PbB4O7 [Pmn21, No. 31], T/K = 300 by r2SCAN meta-GGA -> frequency at 50% cumulative lattice thermal conductivity 167 cm-1, frequency at 90% cumulative lattice thermal conductivity 446 cm-1